Simulation summary

With r2SCAN+rVV10, we obtain for FeS2O8 (C2/m, #12) a unit cell volume of 256.5 Å³ and a number of atoms in the cell of 22. Calculations on Ir2SrO6 (P-31m, #162) with r²SCAN (remark: doubtful) yield a unit cell volume of 125.5 Å³, a number of formula units Z of 1 and a volume per atom of 13.94 Å³. With r²SCAN, we obtain for Zn4Hg4SeSTe6 (P1, #1) a unit cell volume of 479.6 Å³ and a number of formula units Z of 1. Calculations on Fe4NiZnO8 (R3m, #160) with rigid-ion Morse (force field) yield a unit cell volume (hexagonal axes) of 423.8 Å³ and a number of atoms in the cell of 42. Calculations on Sn3S5Se (P31m, #157) with DFT-LDA yield a unit cell volume of 198.0 Å³, a number of formula units Z of 1 and a volume per atom of 22.00 Å³. With r2SCAN+rVV10, we obtain for Rb2SeBr2F4 (I4/mmm) a unit cell volume (18 atoms) of 449.6 Å³ and a volume per atom of 24.98 Å³. Calculations on VCr2CdO6 (R3, #146) with MACE-MPA-0 (machine-learned potential) yield a unit cell volume (hexagonal axes, Z = 3) of 332.6 Å³. With GGA-PBEsol, we obtain for CoGe (P63/mmc) a unit cell volume of 53.09 Å³ and a number of formula units Z of 2.